DFT (PBEsol) run on tetragonal vanadium dioxide (VO₂) (I4₁/amd, #141) (remark: another spin order may be lower) finished: M_tot per f.u. = 0.99 μB
DFT (PBEsol) run on Fe2Pt3Ni3 (P4mm) (remark: another spin order may be lower) finished: M_tot per f.u. = 9.28 μB
r2SCAN+rVV10 run on trigonal Zr₂SeS₃ (P3̄m1, #164) finished: M_tot per f.u. = 0.00 μB
r2SCAN meta-GGA run on cubic CoIr₃ intermetallic (Pm3̄m, #221) finished: M_tot per f.u. = 0.00 μB